Simulation summary

- Co2CuAg4Al (space group P4mm): GGA-PBEsol conventional cell volume (8 atoms) 112.9 Å³
- AuCu3-type Pb3Pu: r²SCAN conventional cell volume (4 atoms) 115.0 Å³
- lithium cerium copper phosphide (LiCeCu2P2) (space group P-3m1): GGA-PBEsol volume of the conventional unit cell (Z = 1) 89.81 Å³
- Ti-Pt-Ga compound TiPt2Ga (space group P6_3/mmc): MS0 unit-cell volume 125.3 Å³, number of formula units Z 2, volume per atom 15.66 Å³
- CGe2Sn (space group R3m): GGA-PBEsol volume of the unit cell (hexagonal axes) 230.9 Å³, number of formula units Z 3
- Zr2PdIrCu2In2 (space group P-4m2): HSE12s volume of the unit cell (Z = 1) 136.5 Å³
- magnesium yttrium selenide (MgY2Se4) (space group I-4): r²SCAN unit cell volume (Z = 2) 466.5 Å³, volume per atom 33.32 Å³
- cadmium zinc sulfide (CdZn2S3) (space group P31m): GGA-PBEsol cell volume 251.2 Å³, number of formula units Z 2
- La-Y-Cu-Zn compound LaYCuZn (space group F-43m): AM05 unit cell volume (16 atoms) 358.3 Å³
- MgMnSSe (space group R3m): MACE-MPA-0 (machine-learned potential) (remark: not the ground state) unit cell volume (hexagonal axes) 233.6 Å³, number of atoms in the cell 12
- In8AsP2Sb5 (space group Cm): N12 unit cell volume 1002 Å³, number of formula units Z 2
- ZnCdTe2 (space group I-42d): MACE-MPA-0 (machine-learned potential) cell volume V 529.3 Å³, number of atoms in the cell 16
- GeHf3O8 (space group Immm): WC cell volume (Z = 2) 282.6 Å³
- BaBiNbO6 (space group P-31c): r²SCAN cell volume V (Z = 2) 299.2 Å³
- C8H5F2N3S (space group P21/c): r²SCAN+rVV10 volume of the conventional unit cell 795.7 Å³, number of formula units Z 4
- 2H-WTe2 (space group P63/mmc): vdW-DF-cx volume of the conventional unit cell (6 atoms) 148.7 Å³